With r2SCAN, we obtain for FePd4Pt4 (C2/m) (remark: another spin order may be lower) a magnetic moment per formula unit of 5.72 μB.

With HSE06, we obtain for BaZr2O5 (Cmmm) a net magnetic moment of 0.00 μB/formula unit.

Calculations on TaCoNi2Al4 (P4/mmm) with MS-PBEl (remark: another spin order may be lower) yield a total spin moment of 1.14 μB/formula unit.

Calculations on hexagonal NbSi2 with r2SCAN yield a net magnetic moment of 0.00 μB/formula unit.

Calculations on Ni4TiGeO8 (F-43m) with r²SCAN+U yield a total spin moment of 0.00 μB/formula unit.

Calculations on FeRuSi2 (P2_1) with r2SCAN yield a net moment of 0.00 μB per formula unit.

With v2-sregTM, we obtain for Cu2ZnO4 (Fd-3m) a magnetic moment of 3.98 μB per formula unit.

Calculations on Fe3PdAl4 (P2/m) with r2SCAN yield a total magnetic moment of 0.00 μB/formula unit.

With SOGGA11, we obtain for hexagonal Gd2O3 (P-3m1) (remark: other calculations of this phase find no net moment) a total spin moment of 14.0 μB/formula unit.

With WC, we obtain for MnFeCo3Ni3 (R-3m) (remark: another spin order may be lower) a net moment of 10.81 μB per formula unit.

With PBEsol, we obtain for Pt4AuNi5 (P4/mmm) a net magnetic moment of 4.42 μB/formula unit.

Calculations on EuCuBeSi2 (I-4m2) with PBE yield a total spin moment of 6.73 μB/formula unit.